According to r²SCAN, Al3CuAs2Se2 (P-4m2, no. 115) (remark: signs depend on the cell's orientation) has a piezoelectric constant e15 of -0.01 C/m² and a piezoelectric constant e31 of -0.01 C/m². At the r2SCAN+U and PBEsol+U level, GeV4S8 (F-43m, no. 216) (remark: signs depend on the cell's orientation) shows a piezoelectric constant e14 of -0.15 C/m², a piezoelectric constant e16 of -0.05 C/m², a piezoelectric constant e21 of -0.11 C/m², a piezoelectric constant e22 of 0.03 C/m², a piezoelectric constant e23 of 0.07 C/m² and a piezoelectric constant e25 of -0.16 C/m². According to r2SCAN+rVV10 and r2SCAN, NbOCl3 (P-421m) (remark: signs depend on the cell's orientation) has a piezoelectric constant e14 of 0.00 C/m² and a piezoelectric constant e36 of 0.03 C/m². According to r²SCAN, Zn2Sr2O2SeS (P3m1, no. 156) (remark: signs depend on the cell's orientation) has a piezoelectric constant e15 of -0.41 C/m², a piezoelectric constant e22 of 0.07 C/m², a piezoelectric constant e31 of -0.41 C/m² and a piezoelectric constant e33 of 0.29 C/m². According to r²SCAN, GeSi7 (P-43m) (remark: signs depend on the cell's orientation) has a piezoelectric constant e14 of 0.01 C/m². According to r²SCAN, PbB2O3F2 (P31m, no. 157) (remark: signs depend on the cell's orientation) has a piezoelectric constant e11 of 0.18 C/m², a piezoelectric constant e15 of 0.72 C/m², a piezoelectric constant e31 of 1.44 C/m² and a piezoelectric constant e33 of 1.49 C/m². At the r²SCAN level, Nd3Sb5O12 (I-43m, no. 217) (remark: signs depend on the cell's orientation) shows a piezoelectric constant e14 of 0.26 C/m². According to r2SCAN+U and HSE06, calcium chromate(V) (C2, no. 5) (remark: signs depend on the cell's orientation) has a piezoelectric constant e34 of 0.14 C/m² and a piezoelectric constant e36 of 0.03 C/m². According to r2SCAN+U and HSE06, MoV2TaO6 (R3, no. 146) (remark: signs depend on the cell's orientation) has a piezoelectric constant e11 of 0.20 C/m², a piezoelectric constant e14 of 0.34 C/m², a piezoelectric constant e15 of -0.60 C/m², a piezoelectric constant e22 of 0.07 C/m², a piezoelectric constant e31 of -0.30 C/m² and a piezoelectric constant e33 of -0.50 C/m². According to r²SCAN, Ga3K (I-4m2, no. 119) (remark: signs depend on the cell's orientation) has a piezoelectric constant e15 of 0.12 C/m² and a piezoelectric constant e31 of -0.01 C/m². According to r²SCAN, GeSiO4 (I-4, no. 82) (remark: signs depend on the cell's orientation) has a piezoelectric constant e14 of 0.07 C/m², a piezoelectric constant e15 of -0.01 C/m², a piezoelectric constant e31 of -0.12 C/m² and a piezoelectric constant e36 of 0.31 C/m². According to r²SCAN, HfSc2CaO6 (R3, no. 146) (remark: signs depend on the cell's orientation) has a piezoelectric constant e11 of -0.27 C/m², a piezoelectric constant e14 of 0.05 C/m², a piezoelectric constant e15 of 0.17 C/m², a piezoelectric constant e22 of 0.05 C/m², a piezoelectric constant e31 of 0.16 C/m² and a piezoelectric constant e33 of 0.79 C/m².